Within r2SCAN+U, ZnNi2O4 (I41/amd) is found to have a V/N of 9.9 Å³/atom.
MgErIr4 (F-43m) was studied in HSE06, where its V/N equals 16.9 Å³/atom.
Within r2SCAN+U+rVV10, Tl3Mn2Br3Cl4 (Immm) is found to have a V/N of 28.5 Å³/atom.
Zr2NiSi2 (P4/mbm) was studied in rSCAN, where its V/N equals 16.0 Å³/atom.